FeCu3C6N6 (P-31m) by SCAN (remark: another spin order may be lower) => net magnetic moment 1.00 μB per formula unit
monoclinic Hg2Sb4O5Br4 (No. 14) by r2SCAN => magnetic moment 0.00 μB per formula unit